r2SCAN gives Ag24GaSi7O32 (R3) a net magnetic moment of 8.38 μB/formula unit. r2SCAN predicts that Sc2Si2O7 (P41212) has a net magnetic moment of 0.00 μB/formula unit. PBEsol gives AuSb8 (gold antimonide) (P-3m1) a net magnetic moment of 0.00 μB/formula unit. PBE0 gives KF2 (potassium fluoride) (I4/mcm) a net magnetic moment of 1.00 μB/formula unit. r2SCAN+rVV10 predicts that Ca4SbAsO (P4/nmm) has a net magnetic moment of 0.00 μB/formula unit. r2SCAN+rVV10 predicts that Bi4Sb3Te (P-3m1) has a net magnetic moment of 0.00 μB/formula unit. HSEsol predicts that Mg11Hg4SnTe16 (I-42m) has a net magnetic moment of 0.00 μB/formula unit. HSE06 gives LuGaTeO6 (P312) a net magnetic moment of 0.00 μB/formula unit. r2SCAN gives CsPr5Ru9Ir3Si10Sb2 (Pmm2) (remark: 4f moments left out) a net magnetic moment of 0.00 μB/formula unit. PBEsol predicts that Zr3Zn intermetallic (P4/mmm) has a net magnetic moment of 0.00 μB/formula unit. r2SCAN+rVV10 gives InSb3S6 (Cmc2_1) a net magnetic moment of 0.00 μB/formula unit. r2SCAN predicts that La2MgGeO6 (Cc) has a net magnetic moment of 0.00 μB/formula unit.